triclinic CrPS₄ (P1̄) (T = 300 K) was studied in r2SCAN+rVV10, where its third-order force as a percentage of the second-order force for classical thermal displacements equals 16, its Γ_4ph as a percentage of Γ_total for heat-carrying phonons equals 10 and its percent of lattice heat conduction due to interband phonon tunneling equals 1.
monoclinic Zr₄Sr₄O₁₁ (Pm) (T = 300 K) was studied in DFT (r2SCAN), where its third-order force as a percentage of the second-order force for classical thermal displacements equals 16, its Γ_4ph as a percentage of Γ_total for heat-carrying phonons equals 11 and its percent of lattice heat conduction due to interband phonon tunneling equals 27.
Within DFT (r2SCAN), full-Heusler AlMnCo₂ (T = 600 K) is found to have a third-order force as a percentage of the second-order force for classical thermal displacements of 17, a Γ_4ph as a percentage of Γ_total for heat-carrying phonons of 11 and a percent of lattice heat conduction due to interband phonon tunneling of 2.
rhombohedral GaAgTe₂ (R3m) (T = 300 K) was studied in r2SCAN+rVV10, where its third-order force as a percentage of the second-order force for classical thermal displacements equals 25, its Γ_4ph as a percentage of Γ_total for heat-carrying phonons equals 33 and its percent of lattice heat conduction due to interband phonon tunneling equals 4.
Within DFT (r2SCAN), BaCaGaF7 (P2/c) (at 300 K) is found to have a third-order force as a percentage of the second-order force for classical thermal displacements of 21, a Γ_4ph as a percentage of Γ_total for heat-carrying phonons of 12 and a percent of lattice heat conduction due to interband phonon tunneling of 35.
Within r2SCAN+rVV10, monoclinic SnPO₃F (P2₁/c) (T = 300 K) is found to have a third-order force as a percentage of the second-order force for classical thermal displacements of 14, a Γ_4ph as a percentage of Γ_total for heat-carrying phonons of 20 and a percent of lattice heat conduction due to interband phonon tunneling of 14.
cubic MgKBO₃ (P2₁3) (T = 300 K) was studied in DFT (r2SCAN), where its third-order force as a percentage of the second-order force for classical thermal displacements equals 14, its Γ_4ph as a percentage of Γ_total for heat-carrying phonons equals 12 and its percent of lattice heat conduction due to interband phonon tunneling equals 16.
Within DFT (r2SCAN), rhombohedral Sn₂Ru₃Nb₂ (R3m) (T = 600 K) is found to have a third-order force as a percentage of the second-order force for classical thermal displacements of 18, a Γ_4ph as a percentage of Γ_total for heat-carrying phonons of 6 and a percent of lattice heat conduction due to interband phonon tunneling of 4.
tetragonal Al₂SeS₂ (I4₁md) (T = 300 K) was studied in r2SCAN+rVV10, where its third-order force as a percentage of the second-order force for classical thermal displacements equals 17, its Γ_4ph as a percentage of Γ_total for heat-carrying phonons equals 17 and its percent of lattice heat conduction due to interband phonon tunneling equals 2.
trigonal RhBaSbO₆ (P312) (T = 300 K) was studied in DFT (r2SCAN), where its third-order force as a percentage of the second-order force for classical thermal displacements equals 16, its Γ_4ph as a percentage of Γ_total for heat-carrying phonons equals 7 and its percent of lattice heat conduction due to interband phonon tunneling equals 4.
triclinic VP₂S₆ (P1) (T = 300 K) was studied in r2SCAN+rVV10, where its third-order force as a percentage of the second-order force for classical thermal displacements equals 17, its Γ_4ph as a percentage of Γ_total for heat-carrying phonons equals 5 and its percent of lattice heat conduction due to interband phonon tunneling equals 1.
K3Lu(PO4)2 (P21/m) (at 300 K) was studied in DFT (r2SCAN), where its third-order force as a percentage of the second-order force for classical thermal displacements equals 14.
Within r2SCAN+U, orthorhombic Fe₂BaO₄ (Cmc2₁) (T = 300 K) is found to have a third-order force as a percentage of the second-order force for classical thermal displacements of 19, a Γ_4ph as a percentage of Γ_total for heat-carrying phonons of 8 and a percent of lattice heat conduction due to interband phonon tunneling of 15.
Within DFT (r2SCAN), tetragonal CuSrO₂ (T = 600 K) is found to have a third-order force as a percentage of the second-order force for classical thermal displacements of 29, a Γ_4ph as a percentage of Γ_total for heat-carrying phonons of 13 and a percent of lattice heat conduction due to interband phonon tunneling of 6.
Within DFT (r2SCAN), bixbyite La₂O₃ (T = 300 K) is found to have a third-order force as a percentage of the second-order force for classical thermal displacements of 15, a Γ_4ph as a percentage of Γ_total for heat-carrying phonons of 3 and a percent of lattice heat conduction due to interband phonon tunneling of 11.
Within DFT (r2SCAN), Cd2P3Cl (C2/c) (at 300 K) is found to have a third-order force as a percentage of the second-order force for classical thermal displacements of 17, a Γ_4ph as a percentage of Γ_total for heat-carrying phonons of 22 and a percent of lattice heat conduction due to interband phonon tunneling of 6.
Within r2SCAN+rVV10, hexagonal AlTe (P6₃/mmc) (T = 600 K) is found to have a third-order force as a percentage of the second-order force for classical thermal displacements of 25, a Γ_4ph as a percentage of Γ_total for heat-carrying phonons of 26 and a percent of lattice heat conduction due to interband phonon tunneling of 1.
alpha-P₃N₅ (C2/c) (T = 300 K) was studied in DFT (r2SCAN), where its third-order force as a percentage of the second-order force for classical thermal displacements equals 11, its Γ_4ph as a percentage of Γ_total for heat-carrying phonons equals 28 and its percent of lattice heat conduction due to interband phonon tunneling equals 6.
BaNiO2 (Cmcm) (at 300 K) was studied in r2SCAN+U, where its third-order force as a percentage of the second-order force for classical thermal displacements equals 17, its Γ_4ph as a percentage of Γ_total for heat-carrying phonons equals 15 and its percent of lattice heat conduction due to interband phonon tunneling equals 4.
fcc Ni (T = 300 K) was studied in DFT (r2SCAN), where its third-order force as a percentage of the second-order force for classical thermal displacements equals 16, its Γ_4ph as a percentage of Γ_total for heat-carrying phonons equals 16 and its percent of lattice heat conduction due to interband phonon tunneling equals 0.00.
Sr4OF6 (P42/nmc) (at 600 K) was studied in DFT (r2SCAN), where its third-order force as a percentage of the second-order force for classical thermal displacements equals 30, its Γ_4ph as a percentage of Γ_total for heat-carrying phonons equals 11 and its percent of lattice heat conduction due to interband phonon tunneling equals 19.
Within DFT (r2SCAN), ScRhF6 (R-3) (at 600 K) is found to have a third-order force as a percentage of the second-order force for classical thermal displacements of 25, a Γ_4ph as a percentage of Γ_total for heat-carrying phonons of 17 and a percent of lattice heat conduction due to interband phonon tunneling of 14.